First-principles data

crystal & system & method & remark & result \\
\hline
orthorhombic Bi$_{2}$TeO$_{6}$(111) covered by rhombohedral Bi$_{4}$Se$_{3}$(0001) & - & r2SCAN+rVV10 with HSE06 band edges & this method failed a lab check: a barrier's change between two metals on one substrate & n-type Schottky barrier height 0.44 eV; p-type Schottky barrier height 2.52 eV \\
cubic MgS(100) covered by hexagonal AuSn(0001) & - & r2SCAN+rVV10 with HSE06 band edges & this method failed a lab check: a barrier's change between two metals on one substrate & n-type Schottky barrier height 1.34 eV; p-type Schottky barrier height 2.50 eV \\
YSi/ZnSe(110) & - & r2SCAN with HSE06 band edges & this method failed a lab check: a barrier's change between two contacts on one III–V crystal; this method failed a lab check: a barrier's change between two nitrides or other such compounds on Si or Ge & n-type Schottky barrier height 0.119 eV; p-type Schottky barrier height 2.17 eV \\
rhombohedral AlF$_{3}$(10$\bar{1}$4) covered by cubic HfIr$_{3}$(110) & - & r2SCAN+rVV10 with HSE06 band edges & this method failed a lab check: a barrier's change between two metals on one substrate & n-type Schottky barrier height 2.99 eV; p-type Schottky barrier height 7.75 eV \\
R-3m PdCoO2(0001) on P-31m CdAs2O6(10-12) & - & r2SCAN+rVV10 with HSE06 band edges & this method failed a lab check: a barrier's change between two metals on one substrate & n-type Schottky barrier height 0.68 eV; p-type Schottky barrier height 3.54 eV \\
Fm-3m Co(111) on P4/nmm SrHBr(001) & - & r2SCAN+rVV10 with HSE06 band edges & this method failed a lab check: a barrier's change between two metals on one substrate & n-type Schottky barrier height 1.78 eV; p-type Schottky barrier height 2.99 eV \\
Im-3m W(110) on Pnma YAlO3(001), fit 3 & - & r2SCAN+rVV10 with HSE06 band edges & this method failed a lab check: a barrier's change between two metals on one substrate & n-type Schottky barrier height 3.20 eV; p-type Schottky barrier height 4.16 eV \\
trigonal CaMg$_{2}$As$_{2}$(0001) covered by cubic Ni(111) & - & r2SCAN+rVV10 with HSE06 band edges & this method failed a lab check: a barrier's change between two metals on one substrate & n-type Schottky barrier height 0.46 eV; p-type Schottky barrier height 1.38 eV \\
cubic ZnS(110) covered by trigonal Ti$_{3}$O(10$\bar{1}$0) & - & r2SCAN+rVV10 with HSE06 band edges & this method failed a lab check: a barrier's change between two metals on one substrate & n-type Schottky barrier height 1.39 eV; p-type Schottky barrier height 2.01 eV \\
ScNi$_{2}$Ga/AlGaAs$_{2}$(001) & - & r2SCAN with HSE06 band edges & this method failed its lab check & n-type Schottky barrier height 0.71 eV; p-type Schottky barrier height 1.03 eV \\
Pnma Ni2Si(001) on Pna21 CdP2(100) & - & r2SCAN+rVV10 with HSE06 band edges & this method failed a lab check: a barrier's change between two metals on one substrate & n-type Schottky barrier height 1.11 eV; p-type Schottky barrier height 1.01 eV \\
C2/m Ni3Sn4(100) on Pna21 ZnSiN2(120) & - & r2SCAN+rVV10 with HSE06 band edges & this method failed a lab check: a barrier's change between two metals on one substrate & n-type Schottky barrier height 2.58 eV; p-type Schottky barrier height 2.30 eV \\
cubic InSb(110) covered by tetragonal Hf$_{3}$Ge$_{2}$(111) & - & r2SCAN+rVV10 with HSE06 band edges & this method failed a lab check: a barrier's change between two metals on one substrate & n-type Schottky barrier height -0.0653 eV; p-type Schottky barrier height 0.154 eV \\
Eu/InGaAs$_{2}$(001) & - & r2SCAN with HSE06 band edges & this method failed a lab check: a barrier's change between two contacts on one III–V crystal; this method failed a lab check: a barrier's change between two nitrides or other such compounds on Si or Ge & n-type Schottky barrier height -0.48 eV; p-type Schottky barrier height 1.00 eV \\
TiNi/InGaAs$_{2}$(001) & - & r2SCAN with HSE06 band edges & this method failed its lab check & n-type Schottky barrier height -0.15 eV; p-type Schottky barrier height 0.67 eV \\
ScRe2 on AlGaN2(10-10) & - & r2SCAN with HSE06 band edges & this method failed its lab check & n-type Schottky barrier height 2.22 eV; p-type Schottky barrier height 1.96 eV \\
orthorhombic SrHfO$_{3}$(010) covered by hexagonal WC(10$\bar{1}$0) & - & r2SCAN+rVV10 with HSE06 band edges & this method failed a lab check: a barrier's change between two metals on one substrate & n-type Schottky barrier height 3.03 eV; p-type Schottky barrier height 2.71 eV \\
Mo substituting for Ti at the TiC(111)/4H-SiC(000$\bar{1}$) interface & 3.05·10¹⁴ at./cm² & r2SCAN meta-GGA & the cell has a built-in field; an idealized interface; this method failed its lab check on Si and Ge & electron barrier height 0.59 eV; Φ$_{Bp}$ 2.01 eV \\
YF$_{3}$(010) with an In(101) overlayer & - & r2SCAN+rVV10 with HSE06 band edges & - & n-type Schottky barrier height 3.52 eV \\
WO$_{3}$($\bar{1}$01) with a Ni(111) overlayer & - & r2SCAN+rVV10 with HSE06 band edges & - & n-type Schottky barrier height 0.0141 eV \\
Sc$_{2}$Sb/InP(110) & - & r2SCAN with HSE06 band edges & this method failed its lab check & n-type Schottky barrier height 0.14 eV; p-type Schottky barrier height 1.20 eV \\
rhombohedral CaSnO$_{3}$(10$\bar{1}$4) covered by cubic ZrRu(110) & - & r2SCAN+rVV10 with HSE06 band edges & this method failed a lab check: a barrier's change between two metals on one substrate & n-type Schottky barrier height 0.237 eV; p-type Schottky barrier height 4.57 eV \\
Pm-3m CoAl(110) on P-43m Cu3NbSe4(110) & - & r2SCAN+rVV10 with HSE06 band edges & this method failed a lab check: a barrier's change between two metals on one substrate & n-type Schottky barrier height 0.983 eV; p-type Schottky barrier height 1.17 eV \\
V$_{3}$B$_{2}$/4H-SiC(000$\bar{1}$) & - & r2SCAN with HSE06 band edges & this method failed its lab check & n-type Schottky barrier height 1.58 eV; p-type Schottky barrier height 1.56 eV \\
tetragonal Ba$_{2}$ZrO$_{4}$(001) covered by hexagonal Sr(10$\bar{1}$0) & - & r2SCAN+rVV10 with HSE06 band edges & this method failed a lab check: a barrier's change between two metals on one substrate & n-type Schottky barrier height 0.52 eV; p-type Schottky barrier height 4.09 eV \\
NbRh$_{3}$/Si(100) & - & r2SCAN with HSE06 band edges & this method failed its lab check & n-type Schottky barrier height 0.64 eV; p-type Schottky barrier height 0.47 eV \\
cubic Li$_{3}$Sb(100) covered by cubic LaBi(100) & - & r2SCAN+rVV10 with HSE06 band edges & this method failed a lab check: a barrier's change between two metals on one substrate & n-type Schottky barrier height 1.25 eV; p-type Schottky barrier height -0.223 eV \\
Ta$_{5}$Si$_{3}$/AlSb(110) & - & r2SCAN with HSE06 band edges & this method failed its lab check & n-type Schottky barrier height 0.96 eV; p-type Schottky barrier height 0.61 eV \\
WC/ZnS(001) & - & r2SCAN with HSE06 band edges & this method failed a lab check: a barrier's change between two contacts on one III–V crystal; this method failed a lab check: a barrier's change between two nitrides or other such compounds on Si or Ge & n-type Schottky barrier height 1.31 eV; p-type Schottky barrier height 2.05 eV \\
MoIr/InP(110) & - & r2SCAN with HSE06 band edges & this method failed its lab check & n-type Schottky barrier height 0.24 eV; p-type Schottky barrier height 1.10 eV \\
cubic CeO$_{2}$(111) covered by orthorhombic HfSi(001) & - & r2SCAN+rVV10 with HSE06 band edges & this method failed a lab check: a barrier's change between two metals on one substrate & n-type Schottky barrier height 0.73 eV; p-type Schottky barrier height 2.74 eV \\
cubic NaCl(100) covered by cubic Cu(100) & - & r2SCAN+rVV10 with HSE06 band edges & this method failed a lab check: a barrier's change between two metals on one substrate & n-type Schottky barrier height 2.40 eV; p-type Schottky barrier height 4.28 eV \\